Calculated properties

| crystal | space group | case | functional | remark | result | measured |
|---|---|---|---|---|---|---|
| triclinic BeCa3O32V12 | P1, no. 1 | - | HSE | - | calculated electronic band gap 2.41 eV | - |
| orthorhombic AgCu4Pt3 | Pmm2, no. 25 | - | HSE | doubtful: it includes the strain energy of another functional's geometry | ΔHf -0.10 eV per atom | - |
| P63mc AlN(11-20) covered by P63/mmc Nb4AlC3(0001), coincidence cell 3 | - | - | r2SCAN+rVV10 | - | smallest cross-interface atomic separation 2.29 Å; interface dipole (ID) 1.12 eV | - |
| orthorhombic Ni3PtZn4 | Pmmm, no. 47 | - | r²SCAN | - | 44 component of the elastic stiffness tensor in Voigt notation 85.7 GPa; 55 component of the elastic stiffness tensor in Voigt notation 108 GPa; 66 component of the elastic stiffness tensor in Voigt notation 111 GPa | - |
| wurtzite gallium nitride | P63mc, no. 186 | C_Ga-Vac_N associate | HSE | C_Ga–v_N can rearrange into a lower defect | complex binding energy (positive = bound) for p-type limit, EF = Ev 1.01 eV; complex binding energy (positive = bound) for EF = Ev + Eg/2 1.06 eV; complex binding energy (positive = bound) for n-type limit, EF = Ec 1.85 eV; complex binding energy (positive = bound) for neutral defects 1.85 eV | - |
| zinc-blende CdTe | F-43m | - | GGA-PBEsol | - | ΔHf -0.38 eV per atom | formation enthalpy -100.8 kJ/mol (cubic, 298 K) |
| Ni8Ge2As | Immm | - | r²SCAN | - | principal component of the electric field gradient at the germanium site 0.20 ×10²¹ V/m²; electric field gradient asymmetry η at the germanium nucleus 0.34; magnitude of CQ(Ge) 0.963 MHz; highest nuclear quadrupole resonance frequency of germanium 0.159 MHz; principal component of the electric field gradient at the arsenic site -3.73 ×10²¹ V/m²; electric field gradient asymmetry η at the arsenic nucleus 0.15 | - |
| WMoS4 | P-6m2 | holes | r2SCAN+SOC | The undoped crystal's own electrons and holes change the coefficient by 10 μV/K or more up to 10¹⁸ per cm³ at 900 K, and the second set's often at heavier doping and lower temperature too. Those values hang on the gap, and on giving electrons and holes the same relaxation time. r2SCAN usually makes a gap too narrow. HSE06 gives these bands a gap of 1.34 eV | (S²σ/τ)_max at T = 600 K subject to abs(S) ≥ 100 μV/K 8.5 ×10¹⁰ W/(m K² s); (S²σ/τ)_max at T = 900 K subject to abs(S) ≥ 100 μV/K 18 ×10¹⁰ W/(m K² s) | - |
| monoclinic Ag2Au2Sn | Cm, no. 8 | - | r2SCAN-L | doubtful: it includes the strain energy of another functional's geometry | ΔHf -0.02 eV per atom | - |
| tetragonal MoNi14Ta | P4/mmm, no. 123 | - | r2SCAN+SOC | - | spin contribution to the magnetization 0.27 T | - |
| tetragonal Mn2NbTa3 | P4/mmm, no. 123 | - | r²SCAN | - | dNN(Ta–Mn) 2.66 Å; dNN(Ta–Nb) 2.85 Å | - |
| tetragonal Mo2PdTa3 | P4/mmm, no. 123 | - | r²SCAN | - | magnitude of CQ(Pd) 92.9 MHz; highest nuclear quadrupole resonance frequency of palladium 27.9 MHz | - |